{"compound": "Li₃PaTi₄O₁₂", "space_group": "Im3̄", "method": "r2SCAN shifted to the HSE06 gap", "optical absorption edge at 10 μm⁻¹ (direct transitions only) [eV]": 3.81, "coefficient of direct absorption for 589 nm light [per μm]": 0.00, "ideal PCE at 0.5 μm absorber thickness (direct transitions only) [%]": 1.4}
{"compound": "Cs3HTe", "space_group": "Pm-3m", "method": "r2SCAN+rVV10 shifted to the HSE06 gap", "optical absorption edge at 10 μm⁻¹ (direct transitions only) [eV]": 3.46, "coefficient of direct absorption for 589 nm light [per μm]": 0.00, "ideal PCE at 0.5 μm absorber thickness (direct transitions only) [%]": 2.8}
{"compound": "NaCaRhH6", "space_group": "F-43m", "method": "r2SCAN shifted to the HSE06 gap", "optical absorption edge at 10 μm⁻¹ (direct transitions only) [eV]": 5.37, "coefficient of direct absorption for 589 nm light [per μm]": 0.00, "ideal PCE at 0.5 μm absorber thickness (direct transitions only) [%]": 0.0}
{"compound": "Sr₆HfO₈", "space_group": "Fm3̄m", "method": "r2SCAN shifted to the HSE06 gap", "optical absorption edge at 10 μm⁻¹ (direct transitions only) [eV]": 5.62, "coefficient of direct absorption for 589 nm light [per μm]": 0.00, "ideal PCE at 0.5 μm absorber thickness (direct transitions only) [%]": 0.0}
{"compound": "HgTaI₆", "space_group": "C2/m", "method": "r2SCAN+rVV10 shifted to the HSE06 gap", "optical absorption edge at 10 μm⁻¹ (direct transitions only) [eV]": 1.25, "ideal PCE at 0.5 μm absorber thickness (direct transitions only) [%]": 31.3}
{"compound": "Cs₂LaPuO₆", "space_group": "Fm3̄m", "method": "r2SCAN shifted to the HSE06 gap", "optical absorption edge at 10 μm⁻¹ (direct transitions only) [eV]": 3.31, "coefficient of direct absorption for 589 nm light [per μm]": 0.00, "ideal PCE at 0.5 μm absorber thickness (direct transitions only) [%]": 2.5}
{"compound": "Rb₂NaLuI₆", "space_group": "Fm3̄m", "method": "r2SCAN+rVV10 shifted to the HSE06 gap", "optical absorption edge at 10 μm⁻¹ (direct transitions only) [eV]": 4.80, "coefficient of direct absorption for 589 nm light [per μm]": 0.00, "ideal PCE at 0.5 μm absorber thickness (direct transitions only) [%]": 0.0}
{"compound": "Tl₆MnBr₈", "space_group": "Fm3̄m", "method": "r2SCAN+U+rVV10 shifted to the HSE06 gap", "optical absorption edge at 10 μm⁻¹ (direct transitions only) [eV]": 3.86, "coefficient of direct absorption for 589 nm light [per μm]": 0.00, "ideal PCE at 0.5 μm absorber thickness (direct transitions only) [%]": 3.5}
{"compound": "CaZn₃Sn₄O₁₂", "space_group": "Im3̄", "method": "r2SCAN shifted to the HSE06 gap", "optical absorption edge at 10 μm⁻¹ (direct transitions only) [eV]": 4.66, "coefficient of direct absorption for 589 nm light [per μm]": 0.00, "ideal PCE at 0.5 μm absorber thickness (direct transitions only) [%]": 0.6}
{"compound": "Ca₃PCl₃", "space_group": "Pm3̄m", "method": "r2SCAN+rVV10 shifted to the HSE06 gap", "optical absorption edge at 10 μm⁻¹ (direct transitions only) [eV]": 3.11, "coefficient of direct absorption for 589 nm light [per μm]": 0.00, "ideal PCE at 0.5 μm absorber thickness (direct transitions only) [%]": 7.8}
{"compound": "NaLi₃Ni₄F₁₂", "space_group": "Im3̄", "method": "r2SCAN+U shifted to the HSE06 gap", "optical absorption edge at 10 μm⁻¹ (direct transitions only) [eV]": 6.65, "coefficient of direct absorption for 589 nm light [per μm]": 0.00, "ideal PCE at 0.5 μm absorber thickness (direct transitions only) [%]": 0.0}
{"compound": "Fr2NaCmI6", "space_group": "Fm-3m", "method": "r2SCAN+rVV10 shifted to the HSE06 gap", "optical absorption edge at 10 μm⁻¹ (direct transitions only) [eV]": 5.06, "coefficient of direct absorption for 589 nm light [per μm]": 0.00, "ideal PCE at 0.5 μm absorber thickness (direct transitions only) [%]": 0.0}
{"compound": "C₁₂H₁₂FeO₆", "space_group": "P2₁/c", "method": "r2SCAN+rVV10 shifted to the HSE06 gap", "optical absorption edge at 10 μm⁻¹ (direct transitions only) [eV]": 1.28}
{"compound": "AgPd2F11", "space_group": "Ibam", "method": "r2SCAN+rVV10 shifted to the HSE06 gap", "optical absorption edge at 10 μm⁻¹ (direct transitions only) [eV]": 1.08, "ideal PCE at 0.5 μm absorber thickness (direct transitions only) [%]": 29.1}
{"compound": "KTlRhF₆", "space_group": "P312", "method": "r2SCAN shifted to the HSE06 gap", "optical absorption edge at 10 μm⁻¹ (direct transitions only) [eV]": 1.02}
{"compound": "Li₃TlMg₄F₁₂", "space_group": "Im3̄", "method": "r2SCAN shifted to the HSE06 gap + spin-orbit coupling", "optical absorption edge at 10 μm⁻¹ (direct transitions only) [eV]": 6.48, "coefficient of direct absorption for 589 nm light [per μm]": 0.00, "ideal PCE at 0.5 μm absorber thickness (direct transitions only) [%]": 0.0}